r2SCAN meta-GGA run on TcOF3 in P212121 finished: volume = 12.2 Å³/atom
r2SCAN meta-GGA run on Ir3RhNb4 in Pmmm finished: elastic constant (C44) = 142 GPa, elastic constant (C55) = 129 GPa, elastic constant (C66) = 128 GPa